## Ti2NbC [C2/m]
isotropic Eliashberg theory in r²SCAN results
r2SCAN superconducting transition temperature from isotropic Eliashberg theory including any spin-orbit correction: 3.7 K

## HfTa2VRe4 [R-3m], spin-orbit: if heavy
Eliashberg theory (on r²SCAN's linear response, with PBEsol's spin-orbit correction) results
r2SCAN superconducting transition temperature from isotropic Eliashberg theory including any spin-orbit correction: 0.0 K
T_c (anisotropic Eliashberg, r2SCAN, any SOC correction included): 0.0 K
electron-phonon coupling strength from r²SCAN with any correction for spin-orbit interaction: 0.27
r2SCAN logarithmically averaged phonon energy ħω_log, with the spin-orbit coupling correction if any: 19.6 meV
γ (r2SCAN, with SOC correction if any): 12.00 mJ/(mol K²)
twice the first moment of the Eliashberg function α²F(ω): 125 meV²

## cubic BeAl₃ [Pm3̄m], spin-orbit: if heavy
isotropic Eliashberg theory in r²SCAN results
r2SCAN superconducting transition temperature from isotropic Eliashberg theory including any spin-orbit correction: 5.0 K

## TiVTc2 [Fm-3m], spin-orbit: if heavy
isotropic Eliashberg theory in r²SCAN results
r2SCAN superconducting transition temperature from isotropic Eliashberg theory including any spin-orbit correction: 0.5 K

## Y3AlN [Pm-3m]
isotropic Eliashberg theory in r²SCAN results
r2SCAN superconducting transition temperature from isotropic Eliashberg theory including any spin-orbit correction: 0.0 K

## tetragonal Pd₂CuBe [P4/mmm]
isotropic Eliashberg theory in r²SCAN results
r2SCAN superconducting transition temperature from isotropic Eliashberg theory including any spin-orbit correction: 0.0 K